First-principles data

| Formula | Space group | Case | Method | Remark | Zone efficiency of a planar lens at 532 nm [%] | Film n at 532 nm | Extinction coefficient κ of the film at a wavelength of 532 nm |
|---|---|---|---|---|---|---|---|
| LiY6Al3Se14 | P3 | gap: HSE06, wavelength: 532, pitch: 239, height: 266 | an index that was given by hand | with an index that was given by hand | 80 | 3.00 | 0.00 |